DFT results

tetragonal Ag5Br8Cu (I-4, No. 82) | HSE06 | calculated band gap in one spin channel: 2.86 eV
CoSbP (P21/c), holes | HSE06 with spin–orbit coupling | (S²σ/τ)_max at T = 300 K: 10 ×10¹⁰ W/(m K² s) | (S²σ/τ)_max at T = 600 K: 32 ×10¹⁰ W/(m K² s) | (S²σ/τ)_max at T = 900 K: 63 ×10¹⁰ W/(m K² s)
rhombohedral FeNi3SnTi2Zn (R3m, No. 160), double counting: fixed, bands: pbesol, kelvin: 600 | PBEsol+DMFT at 600 K with a fixed double counting, paramagnetic | DMFT gap in the paramagnetic phase: 0.0 eV | DFT+DMFT mass enhancement factor: 1.68 | linear specific-heat coefficient γ (DMFT, per f.u.): 23.4 mJ/(mol K²) | maximum persistent local magnetic moment along one axis in the paramagnetic state (DMFT): 0.87 Bohr magnetons | largest equal-time local moment along one axis in DMFT: 1.88 Bohr magnetons
cubic C6CoCs2LiN6 (Fm-3m, No. 225) | AK13 | calculated E_g (direct): 4.464 eV
GaN(11−20) covered by Tl(0001) | r2SCAN+rVV10 | equilibrium interface separation d_eq: 2.47 Å
monoclinic BaO8P2Zn2 (P21/c, No. 14), at T = 300 K | r2SCAN | median v_g of heat-carrying phonons: 2.2 km/s
monoclinic Ca3P2 (tricalcium diphosphide) (C2/m, No. 12) | r2SCAN and r2SCAN+rVV10 | max. polar LO freq.: 366 cm-1
trigonal ordered TiPtSe2.5Te1.5 (P3m1, No. 156) | rev-vdW-DF2 | formation energy from the elements: -0.7 eV/atom